Computed values

In4GeS3 in Pmmn; r2SCAN+rVV10; cell volume (Z = 2) 406.6 Å³; volume per atom 25.41 Å³
HfVGe2 in P4/mmm; SevenNet-0 (machine-learned potential) (remark: not the ground state); cell volume (4 atoms) 73.03 Å³
Ba2NiF6 in P-3m1; PBEsol+U; cell volume (Z = 1) 124.7 Å³
Pt2IrAg in Pmmm; optB88-vdW; cell volume (Z = 1) 63.66 Å³
PtGe in P4/nmm; TM; cell volume 62.25 Å³; number of atoms in the cell 4
Ti8CN3 in P2/m; PBEsol; cell volume (12 atoms) 146.8 Å³
RbLuTe2 in P63/mmc; PBEsol; cell volume (Z = 2) 278.0 Å³
ZrGeO4 in R-3m; PET-OMat-S (machine-learned potential); cell volume (hexagonal axes, 36 atoms) 938.7 Å³
BaTc2O8 in C2/m; r2SCAN; cell volume (Z = 2) 361.2 Å³; volume per atom 16.42 Å³
In2GaAl3As6 in P3m1; r2SCAN; cell volume (Z = 1) 295.8 Å³
LaAgSnTe3 in Cmcm; r2SCAN+rVV10; cell volume (Z = 4) 749.8 Å³
Ni2AuGa in Fm-3m; PBEsol; cell volume 205.5 Å³; number of formula units Z 4
Ba2Cu2CoO2S2 in I4/mmm; r2SCAN (remark: doubtful); cell volume (Z = 2) 310.3 Å³
YCCl in C2/m; r2SCAN+rVV10; cell volume 236.9 Å³; number of atoms in the cell 12; volume per atom 19.74 Å³
Sn4SiGe3 in P3m1; HSE06; cell volume 226.4 Å³; number of formula units Z 1
C14H12F12I2N2 in P-1; r2SCAN+rVV10; cell volume 479.2 Å³; number of formula units Z 1